The (010) surface of ScInS3 (Cmc21) was studied in r2SCAN+rVV10, where its surface energy γ equals 0.15 J/m².

a film of AgMg (110) on Al-terminated Ti2AlC (0001) was studied in r2SCAN+rVV10, where its W_sep equals 2.00 J/m², its min(W_sep, 2γ_metal) equals 2.00 J/m², its equilibrium wetting angle θeq equals 33.3 deg and its interlayer distance at the interface equals 2.29 Å.

Within r²SCAN, NbCr3Al2C2 (P3m1, No. 156) is found to have an elastic stiffness constant C33 of 350.7 GPa, an elastic stiffness constant C44 of 150.3 GPa, a νH of 0.215, a polycrystalline longitudinal sound velocity of 8.121 km/s, a polycrystalline transverse sound velocity of 4.893 km/s and a θD from elastic constants of 706.7 K.

Within HSE06, Rb2IrAgH6 (P-3m1) is found to have a calculated energy band gap of 4.01 eV.

BaY(BO3)2 (C2/c, No. 15) was studied in r²SCAN, where its EFG Vzz (Ba) equals -6.33 ×10²¹ V/m², its asymmetry parameter η of the Ba EFG tensor equals 0.62, its Ba quadrupolar coupling magnitude equals 36.1 MHz, its max. NQR freq. (Ba) equals 19.2 MHz, its EFG Vzz (Y) equals -5.69 ×10²¹ V/m² and its asymmetry parameter η of the Y EFG tensor equals 0.49.

Ba6AsP2N (P21/c, No. 14) was studied in r2SCAN+rVV10, where its EFG Vzz (N) equals 1.34 ×10²¹ V/m², its asymmetry parameter η of the N EFG tensor equals 0.72, its N quadrupolar coupling magnitude equals 0.660 MHz and its max. NQR freq. (N) equals 0.613 MHz.

A neutral Sc vacancy in Sc2TiRh5B2 (P4/mbm) (Sc-rich) was studied in r²SCAN, where its energy of formation with atoms fixed at their unrelaxed positions equals 4.17 eV.

Within r²SCAN, MgAgCd2 (Pmmn, No. 59) is found to have a real part ε1 of the complex permittivity for 633 nm light of -23 and an ε2 at 633 nm of 35.